DFT results

We ran r2SCAN on CoPd9Au2 (P4/mmm) and found that its nearest-neighbour Co–Pd distance is 2.70 angstrom, its minimum Pd–Pd interatomic distance is 2.70 angstrom and its nearest-neighbour Pd–Au distance is 2.78 angstrom.

We ran r2SCAN on Cd2CsF7Li2 (Imm2, No. 44) and found that its nearest-neighbour Li–F distance is 2.03 angstrom, its nearest-neighbour Cd–F distance is 2.19 angstrom and its nearest-neighbour Cs–F distance is 3.11 angstrom.

When HgRbTe3Tm (Cmcm, No. 63) is calculated with r2SCAN+rVV10, the nearest-neighbour Hg–Te distance is 2.78 angstrom, the nearest-neighbour Tm–Te distance is 3.07 angstrom and the nearest-neighbour Rb–Te distance is 3.68 angstrom.

We ran r2SCAN+rVV10 on CH7N7O4 (P-1) and found that its nearest-neighbour H–N distance is 1.01 angstrom, its nearest-neighbour O–N distance is 1.22 angstrom, its nearest-neighbour C–N distance is 1.32 angstrom and its minimum N–N interatomic distance is 1.36 angstrom.

We ran r2SCAN on Sc8Ni2Ag (C2/m) and found that its nearest-neighbour Sc–Ni distance is 2.54 angstrom, its nearest-neighbour Sc–Ag distance is 2.94 angstrom and its minimum Sc–Sc interatomic distance is 3.10 angstrom.

We ran r2SCAN on Al3HfSc12 (P4/mmm, No. 123) and found that its minimum Sc–Sc interatomic distance is 3.09 angstrom, its nearest-neighbour Sc–Al distance is 3.12 angstrom and its nearest-neighbour Sc–Hf distance is 3.16 angstrom.

When Br15C4Pr10 (P-1, No. 2) is calculated with r2SCAN+rVV10, the minimum C–C interatomic distance is 1.39 angstrom, the nearest-neighbour Pr–C distance is 2.32 angstrom and the nearest-neighbour Pr–Br distance is 2.92 angstrom.

When Bi5Pd2Sr4 (P2/m, No. 10) is calculated with r2SCAN+rVV10, the nearest-neighbour Pd–Bi distance is 2.71 angstrom, the minimum Bi–Bi interatomic distance is 3.15 angstrom and the nearest-neighbour Sr–Pd distance is 3.38 angstrom.

When NaO6PbTi2 (C2/c, No. 15) is calculated with r2SCAN, the nearest-neighbour Ti–O distance is 1.76 angstrom, the nearest-neighbour Pb–O distance is 2.26 angstrom and the nearest-neighbour Na–O distance is 2.40 angstrom.

We ran r2SCAN on Al2Ba3GeSi (Imm2, No. 44) and found that its nearest-neighbour Al–Si distance is 2.55 angstrom, its nearest-neighbour Al–Ge distance is 2.58 angstrom, its nearest-neighbour Ba–Al distance is 3.50 angstrom and its nearest-neighbour Ba–Ge distance is 3.51 angstrom.

We ran r2SCAN on IrY2Zn16 (R3m, No. 160) and found that its minimum Zn–Zn interatomic distance is 2.52 angstrom, its nearest-neighbour Ir–Zn distance is 2.60 angstrom, its nearest-neighbour Y–Ir distance is 2.97 angstrom and its nearest-neighbour Y–Zn distance is 3.08 angstrom.

When F6O4STe2 (P212121, No. 19) is calculated with r2SCAN, the nearest-neighbour S–O distance is 1.47 angstrom and the nearest-neighbour Te–F distance is 1.85 angstrom.

When C16H15BrCl3NO2 (P-1) is calculated with r2SCAN+rVV10, the nearest-neighbour H–O distance is 0.98 angstrom, the nearest-neighbour H–N distance is 1.02 angstrom, the nearest-neighbour C–H distance is 1.08 angstrom, the nearest-neighbour C–O distance is 1.23 angstrom, the minimum C–C interatomic distance is 1.34 angstrom and the nearest-neighbour C–N distance is 1.37 angstrom.

We ran r2SCAN on HPuS (P-6m2, No. 187) and found that its nearest-neighbour Pu–H distance is 2.22 angstrom and its nearest-neighbour Pu–S distance is 2.92 angstrom.

When As2LiRbSi (C2/m, No. 12) is calculated with r2SCAN+rVV10, the nearest-neighbour Si–As distance is 2.34 angstrom, the nearest-neighbour Li–As distance is 2.46 angstrom and the nearest-neighbour Rb–As distance is 3.46 angstrom.

We ran r2SCAN on Co2Fe15Nd2 (R-3m, No. 166) and found that its minimum Co–Co interatomic distance is 2.33 angstrom, its minimum Fe–Fe interatomic distance is 2.46 angstrom and its nearest-neighbour Nd–Fe distance is 3.06 angstrom.